Calculated properties

## BaCa2Bi2O7 (barium calcium bismuth oxide) (No. 139)
DFT-r2SCAN results
elastic constant (C11): 169 GPa
elastic constant (C12): 118 GPa
elastic constant (C13): 65.4 GPa
elastic constant (C33): 167 GPa
elastic constant (C44): 42.2 GPa
elastic constant (C66): 56.7 GPa

## Ba4LaIr3O12 (barium lanthanum iridium oxide) (No. 12)
DFT-r2SCAN results
elastic constant (C11): 160 GPa
elastic constant (C12): 70.6 GPa
elastic constant (C13): 95.1 GPa
elastic constant (C22): 166 GPa
elastic constant (C23): 87.0 GPa
elastic constant (C33): 193 GPa

## Ca3P2 (C2/m)
r²SCAN+rVV10 results
elastic constant (C11): 58.7 GPa
elastic constant (C12): 42.8 GPa
elastic constant (C13): 16.2 GPa
elastic constant (C22): 84.0 GPa
elastic constant (C23): 30.9 GPa
elastic constant (C33): 98.2 GPa

## AgZnCr4Se8 (silver zinc chromium selenide) (No. 216)
DFT-r2SCAN results
elastic constant (C11): 99.5 GPa
elastic constant (C12): 62.1 GPa
elastic constant (C44): 23.9 GPa

## RbNbCl6 (rubidium niobium chloride) (No. 15)
r²SCAN+rVV10 results
elastic constant (C44): 8.5 GPa
elastic constant (C55): 8.5 GPa
elastic constant (C66): 8.4 GPa
elastic constant (C15): -1.1 GPa
elastic constant (C25): 0.9 GPa
elastic constant (C35): 1.3 GPa

## Ba4SrPt intermetallic (No. 63)
DFT-r2SCAN results
remark: elastically unstable
elastic constant (C44): -5.9 GPa
elastic constant (C55): 7.7 GPa
elastic constant (C66): 10.4 GPa

## C24H24B2O6 (No. 2)
r²SCAN+rVV10 results
elastic constant (C24): 25.4 GPa
elastic constant (C25): 5.2 GPa
elastic constant (C26): 5.1 GPa
elastic constant (C34): 13.0 GPa
elastic constant (C35): 2.8 GPa
elastic constant (C36): 5.2 GPa

## BiSc2TaO8 (bismuth scandium tantalum oxide) (No. 65)
DFT-r2SCAN results
elastic constant (C11): 440 GPa
elastic constant (C12): 18.8 GPa
elastic constant (C13): 137 GPa
elastic constant (C22): 320 GPa
elastic constant (C23): 126 GPa
elastic constant (C33): 385 GPa

## sulvanite-type Cu3NbSe4
DFT-r2SCAN results
elastic constant (C11): 82.6 GPa
elastic constant (C12): 16.2 GPa
elastic constant (C44): 20.5 GPa

## CrFe2Rh intermetallic (No. 119)
DFT-r2SCAN results
elastic constant (C11): 208 GPa
elastic constant (C12): 154 GPa
elastic constant (C13): 125 GPa
elastic constant (C33): 235 GPa
elastic constant (C44): 95.1 GPa
elastic constant (C66): 111 GPa

## ordered Hf0.25Zr0.75P (No. 156)
DFT-r2SCAN results
elastic constant (C11): 222 GPa
elastic constant (C12): 96.1 GPa
elastic constant (C13): 101 GPa
elastic constant (C33): 265 GPa
elastic constant (C44): 128 GPa
elastic constant (C14): 0.1 GPa

## CaSc2HfO6 (R3)
DFT-r2SCAN results
elastic constant (C15): 8.5 GPa

## BaSr (P21/m)
DFT-r2SCAN results
elastic constant (C46): -3.5 GPa

## AgSn2As3 (silver tin arsenide) (No. 9)
r²SCAN+rVV10 results
elastic constant (C44): 18.9 GPa
elastic constant (C55): 19.1 GPa
elastic constant (C66): 25.3 GPa
elastic constant (C15): 6.9 GPa
elastic constant (C25): -7.3 GPa
elastic constant (C35): -1.0 GPa

## ZnFeSnF6 (C2)
r²SCAN+U and HSE06 results
elastic constant (C46): 8.7 GPa

## La2FeN3 (C2/c)
DFT-r2SCAN results
elastic constant (C11): 159 GPa
elastic constant (C12): 80.3 GPa
elastic constant (C13): 77.5 GPa
elastic constant (C22): 240 GPa
elastic constant (C23): 104 GPa
elastic constant (C33): 258 GPa